{"compound": "P2Te5", "space_group": "C2/m, monoclinic", "method": "LDA", "wavenumber of the lowest-lying optical phonon at the Brillouin zone centre (negative if imaginary) [cm^-1]": 53.97}
{"compound": "In3AlP3Bi", "space_group": "R3m, rhombohedral", "method": "PET-OMAD-S (machine-learned potential)", "wavenumber of the lowest-lying optical phonon at the Brillouin zone centre (negative if imaginary) [cm^-1]": 39.52, "average lattice thermal conductivity at room temperature [W/mK]": 7.716, "κ_lat ⊥ c at room temperature [W/mK]": 6.889, "c-axis phonon thermal conductivity κ_ph at room temperature [W/mK]": 9.371, "average lattice thermal conductivity of the isotopically pure crystal at room temperature [W/mK]": 7.727}
{"compound": "BaAu2P4", "space_group": "I4/mmm, tetragonal", "method": "MACE-MPA-0 (machine-learned potential)", "wavenumber of the lowest-lying optical phonon at the Brillouin zone centre (negative if imaginary) [cm^-1]": 41.96}
{"compound": "Ti2Mo", "space_group": "Cmcm, orthorhombic", "method": "EAM (force field)", "remark": "doubtful: it relaxed to a cell whose proportions differ from the given one's by over 8%", "wavenumber of the lowest-lying optical phonon at the Brillouin zone centre (negative if imaginary) [cm^-1]": 69.68}
{"compound": "InGa2AlAs4", "space_group": "I-4, tetragonal", "method": "SOGGA", "wavenumber of the lowest-lying optical phonon at the Brillouin zone centre (negative if imaginary) [cm^-1]": 65.35}
{"compound": "Hg3Zn3S5Se", "space_group": "P3m1", "method": "Stillinger-Weber (force field)", "wavenumber of the lowest-lying optical phonon at the Brillouin zone centre (negative if imaginary) [cm^-1]": 30.75}
{"compound": "Zr4RuCu", "space_group": "Cmmm, orthorhombic", "method": "MACE-MPA-0 (machine-learned potential)", "wavenumber of the lowest-lying optical phonon at the Brillouin zone centre (negative if imaginary) [cm^-1]": 78.99}
{"compound": "ScRhGaAl4", "space_group": "P4/mmm, tetragonal", "method": "PBEsol", "wavenumber of the lowest-lying optical phonon at the Brillouin zone centre (negative if imaginary) [cm^-1]": 131.4, "phonon resistivity ρ_ph perpendicular to c at room temperature [μΩ-cm]": 11.71, "phonon resistivity ρ_ph parallel to c at room temperature [μΩ-cm]": 17.89, "electron-phonon coupling constant λ": 0.273, "electron mean free path (EMFP) at room temperature [nm]": 12.05}